First-principles data

| Compound | Space group | Functional | Result |
|---|---|---|---|
| orthorhombic Ce2Co3Ge5 | Ibam, #72 | r2SCAN | resistivity–mean free path product along the worst axis 51.4 ×10⁻¹⁶ Ω m²; spin polarisation of the current -63 % |
| CuC2S2O6F6 (2L) | - | r2SCAN+rVV10 | W_sep 0.17 J/m²; shear stiffness 12.3 GPa/nm; vertical distance between the layers' facing surface atoms 2.380 Å |